crystalline Mo3Pt/a-ZrO2 interface, with 4.5 interfacial O atoms per nm² by r2SCAN with HSE06 band edges (remark: a learned potential made the glass; doubtful) → hole barrier 3.328 eV
largely disordered Ti3Ni/a-Al2O3 interface, with 7 interfacial O atoms per nm² by r2SCAN with HSE06 band edges (remark: a learned potential made the glass; doubtful) → hole barrier 4.963 eV
largely disordered NiTi on amorphous ZrO2 with 2 O/nm² between them by r2SCAN with HSE06 band edges (remark: a learned potential made the glass; doubtful) → hole barrier 4.088 eV
Mo3Sn/a-SiO2 interface by r2SCAN with HSE06 band edges (remark: a learned potential made the glass; doubtful) → hole barrier 5.14 eV
crystalline Zr/a-ZrO2 interface, with 2 interfacial O atoms per nm² by r2SCAN with HSE06 band edges (remark: a learned potential made the glass; doubtful) → hole barrier 4.283 eV
crystalline TaZr/a-Al2O3 interface, with 2 interfacial O atoms per nm² by r2SCAN with HSE06 band edges (remark: a learned potential made the glass; doubtful) → hole barrier 4.843 eV
MnIr(112) [P4/mmm]/Bi2SiO5(110) [Cmc2_1] contact by r2SCAN+rVV10 with HSE06 band edges (remark: this method failed a lab check: a barrier's change between two metals on one substrate) → hole barrier 2.41 eV
MgPt/a-Al2O3 interface by r2SCAN with HSE06 band edges (remark: a learned potential made the glass; doubtful) → hole barrier 4.578 eV
Nb/a-ZrO2 interface by r2SCAN with HSE06 band edges (remark: a learned potential made the glass; doubtful) → hole barrier 4.02 eV
a-B0.6Hf0.4O1.7 in contact with 4H-SiC by r2SCAN with hybrid band edges (remark: a learned potential made the glass) → hole barrier 2.846 eV
crystalline RuTi/a-HfSiO4 interface, with 4.5 interfacial O atoms per nm² by r2SCAN with HSE06 band edges (remark: a learned potential made the glass; doubtful) → hole barrier 4.391 eV
Tc3Y/a-ZrO2 interface by r2SCAN with HSE06 band edges (remark: a learned potential made the glass; doubtful) → hole barrier 4.22 eV
Sn/a-HfSiO4 interface by r2SCAN with HSE06 band edges (remark: a learned potential made the glass; doubtful) → hole barrier 4.17 eV
a-Y0.7B0.3O1.09N0.27 in contact with 4H-SiC by r2SCAN with hybrid band edges (remark: a learned potential made the glass) → hole barrier 1.677 eV
Zr3Ti/a-HfO2 interface by r2SCAN with HSE06 band edges (remark: a learned potential made the glass; doubtful) → hole barrier 4.311 eV
largely disordered Ca3Nb/a-HfO2 interface, with 7 interfacial O atoms per nm² by r2SCAN with HSE06 band edges (remark: a learned potential made the glass; doubtful) → hole barrier 4.567 eV